First-principles data

Within PBEsol, cubic Cr3Si (trichromium silicide) in Pm-3n, no. 223 is found to have a volume of the conventional unit cell (Z = 2) of 89.00 Å³.
Within r²SCAN+rVV10, monoclinic CuMgGaTe3 in Cm, no. 8 is found to have a volume of the conventional unit cell (Z = 2) of 348.4 Å³.
Within PBEsol, monoclinic Zn2Sn2SiO8 in C2/m, no. 12 is found to have a volume of the conventional unit cell of 322.5 Å³ and a number of atoms in the cell of 26.
Hf2CS MAX phase in P63/mmc was studied in r²SCAN, where its volume of the conventional unit cell equals 118.8 Å³, its number of formula units Z equals 2 and its volume per atom equals 14.85 Å³.
Within r²SCAN, HfAl5 in Cmmm is found to have a volume of the conventional unit cell (Z = 2) of 200.0 Å³.
hexagonal SrYZn4 in P6/mmm, no. 191 was studied in r²SCAN, where its volume of the conventional unit cell (Z = 1) equals 134.2 Å³ and its volume per atom equals 22.36 Å³.
Within r²SCAN, ZrTiCr2Ge2 in P4/nmm is found to have a volume of the conventional unit cell of 196.0 Å³ and a number of atoms in the cell of 12.
monoclinic DyP5 in P2_1/m, no. 11 was studied in r²SCAN, where its volume of the conventional unit cell (12 atoms) equals 244.0 Å³.
Within HSE06+D3, monoclinic ordered SnSe1.5Te0.5 in Pm, no. 6 is found to have a volume of the conventional unit cell of 168.8 Å³ and a number of atoms in the cell of 6.
Within vdW-DF3-opt2, alpha-rhodium sesquioxide is found to have a volume of the conventional unit cell (hexagonal axes, 30 atoms) of 318.6 Å³ and a volume per atom of 10.62 Å³.
Within PBEsol, tetragonal Ta2NbMo3 in P4/mmm, no. 123 is found to have a volume of the conventional unit cell of 97.80 Å³ and a number of atoms in the cell of 6.
Within PBEsol, tetragonal VAl2Ge in P4/mmm, no. 123 is found to have a volume of the conventional unit cell (Z = 1) of 58.87 Å³ and a volume per atom of 14.72 Å³.